Calculated properties

At the r2SCAN+rVV10 with HSE06 band edges level, Im-3m Nb(110) on I41/amd HfSiO4(110) (remark: this method failed a lab check: a barrier's change between two metals on one substrate) shows a Schottky barrier Φ_n of 1.95 eV and a Schottky barrier Φ_p of 5.34 eV.
According to r2SCAN with HSE06 band edges, the Mg/Cd2SeTe(110) interface (remark: this method failed a lab check: a barrier's change between two contacts on one III–V crystal; this method failed a lab check: a barrier's change between two nitrides or other such compounds on Si or Ge) has a Schottky barrier Φ_n of -0.37 eV and a Schottky barrier Φ_p of 1.47 eV.
According to r2SCAN+rVV10 with HSE06 band edges, the Os(0001)–B-type pentoxide-type Ta2O5(100) interface has a Schottky barrier Φ_n of 1.29 eV.
At the r2SCAN+rVV10 with HSE06 band edges level, Ni(111) on BaO-ended BaTiO3(001) (cubic perovskite structure) (remark: the interface didn't stay intact) shows a Schottky barrier Φ_n of 1.59 eV.
According to r2SCAN+rVV10 with HSE06 band edges, the Al(111)–Ca-terminated orthorhombic perovskite-type CaZrO3(010) interface has a Schottky barrier Φ_n of 0.87 eV.
According to r2SCAN+rVV10 with HSE06 band edges, the ZrSi2(010)/ZnGeAs2(100) interface (remark: this method failed a lab check: a barrier's change between two metals on one substrate) has a Schottky barrier Φ_n of 0.707 eV and a Schottky barrier Φ_p of 0.314 eV.
According to r2SCAN+rVV10 with HSE06 band edges, the RuAl(111)/YOF(0001) interface (remark: this method failed a lab check: a barrier's change between two metals on one substrate) has a Schottky barrier Φ_n of 3.17 eV and a Schottky barrier Φ_p of 3.49 eV.
At the r2SCAN+rVV10 with HSE06 band edges level, P4/mmm TiAl(110) on P63/mmc BaAgP(10-10) (remark: this method failed a lab check: a barrier's change between two metals on one substrate) shows a Schottky barrier Φ_n of 0.687 eV and a Schottky barrier Φ_p of 0.0475 eV.